## ordered WGe$_{0.5}$Si$_{1.5}$ (Amm2, orthorhombic)
r2SCAN meta-GGA results
lattice constant a: 4.583 Å
lattice constant b: 4.583 Å
lattice constant c: 7.896 Å
density: 10.51 g/cm³
mean distance to the nearest neighbour: 2.603 Å

## Fm-3m MgSe(100) on Pm-3m Ca3SnO(110)
r2SCAN+rVV10 with HSE06 band edges results
valence offset (film less substrate): -3.34 eV
conduction offset (film less substrate): -1.04 eV

## Cd(OH)2 (P-3m1)
HSE06 hybrid DFT results
theoretical layer band gap: 3.85 eV

## RbSrSi$_{2}$NH$_{6}$F$_{22}$ (P1, triclinic)
r2SCAN meta-GGA results
density: 2.61 g/cm³
energy above competing phases: 14 meV/atom
cohesive energy: 3.84 eV/atom

## C14H19NO (Pc)
r2SCAN+rVV10 results
bulk over shear modulus: 2.85
longitudinal sound speed: 3.87 km/s
transverse sound speed: 1.89 km/s
mean sound speed: 2.13 km/s
Debye temperature: 314 K
minimum lattice thermal conductivity: 1.0 W/(m K)

## Sr2Rh4Sb3 (Cmce)
r2SCAN meta-GGA results
nearest neighbours (Rh–Sb): 2.61 Å
nearest neighbours (Sr–Rh): 2.98 Å

## baddeleyite-type hafnium oxide, In-on-Hf substitution (InHf)
PBE0 results
remark: the host may rearrange around In_Hf(+1)
transition level above valence band (+1/0): 0.73 eV

## Hf$_{2}$ZrWN$_{4}$ (P3m1, trigonal)
DFT (PBEsol) results
energy of formation: -1.39 eV/atom

## Zr8Cu3Zn (P4/mmm)
r2SCAN meta-GGA results
field gradient Vzz (Zn): -0.92 ×10²¹ V/m²
field gradient's asymmetry (Zn): 0.00
quadrupole coupling size (Zn): 2.72 MHz
highest NQR line (Zn): 0.817 MHz

## TiNbVMo (F-43m, cubic)
r2SCAN+SOC results
magnetic anisotropy constant: 0.052 MJ/m³
magnetic anisotropy energy: 0.021 meV per magnetic atom

## PbSn3TeSe3 (Amm2)
HSE06 hybrid DFT results
remark: doubtful: it includes the strain energy of another functional's geometry
energy of mixing from PbSn3Te4 and PbSn3Se4 in the Cmmm structure: 1.771 meV/atom

## ordered CaTe$_{0.75}$S$_{0.25}$ (P2/c, monoclinic)
r2SCAN+rVV10 results
field gradient Vzz (S): -0.71 ×10²¹ V/m²
field gradient's asymmetry (S): 0.75
quadrupole coupling size (S): 1.19 MHz
highest NQR line (S): 0.650 MHz

## chromium(III) oxychloride (CrOCl) (Pmmn, orthorhombic)
r2SCAN+rVV10 results
elastic constant C33: 34.6 GPa
elastic constant C44: 14.0 GPa
elastic constant C66: 62.2 GPa

## Cs$_{3}$Pb$_{2}$Cl$_{7}$ (I4/mmm, tetragonal)
r2SCAN+rVV10 results
energy of formation: -1.90 eV/atom

## Sr$_{3}$Ir$_{3}$Ga$_{8}$ (Immm, orthorhombic)
r2SCAN meta-GGA results
volume: 19.8 Å³/atom

## TiV$_{2}$N (P4/nmm, tetragonal)
HSE06 hybrid DFT results
theoretical band gap: 0.00 eV

## Ag$_{4}$Au$_{2}$In (C2/m, monoclinic)
r2SCAN meta-GGA results
resistivity times mean free path along worst axis: 18.4 ×10⁻¹⁶ Ω m²

## Li$_{2}$CaHfF$_{8}$ (I-4, tetragonal)
r2SCAN meta-GGA results
elastic constant (C16): 11.8 GPa

## scandium(III) selenide (Sc$_{2}$Se$_{3}$) (Immm, orthorhombic)
r2SCAN meta-GGA results
energy above hull: 27 meV/atom
cohesive energy: 5.07 eV/atom
density: 4.43 g/cm³
experimental value: Sc2Se3 (Fddd): cohesive energy 4.91 eV per atom (heats of formation); Sc2Se3 (Sc2S3 type, orthorhombic, Fddd): density 4.55 g/cm³ (298 K)

## Ca$_{2}$MgPAs (Cmc2$_{1}$, orthorhombic)
r2SCAN meta-GGA results
hole mass (harmonic mean over directions): 1.135 m_e
shear modulus (Hill average): 33.87 GPa
Young's modulus (Hill average): 83.22 GPa
Poisson's ratio (Hill average): 0.229
longitudinal speed of sound in a polycrystal: 5.816 km/s
transverse speed of sound in a polycrystal: 3.450 km/s

## TaRh$_{8}$ (I4/mmm, tetragonal)
r2SCAN meta-GGA results
interband ε2 (0.5 eV): 210
interband ε2 (0.75 eV): 107
interband ε2 (1 eV): 65
interband ε2 (1.25 eV): 52
interband ε2 (1.5 eV): 44
interband ε2 (2 eV): 25

## HfAl2Ga6 (P6/mmm)
SevenNet-0 (machine-learned potential) results
remark: without LO-TO splitting
top optical phonon: 160 cm-1

## ThAl (Cmcm, orthorhombic)
r2SCAN meta-GGA results
volume: 27.0 Å³/atom

## digallium pentatelluride (Ga$_{2}$Te$_{5}$) (Cmc2$_{1}$, orthorhombic), at 300 K
r2SCAN+rVV10 results
lattice thermal conductivity (a): 5.7 W/(m K)
lattice thermal conductivity (b): 1.4 W/(m K)
lattice thermal conductivity (c): 0.71 W/(m K)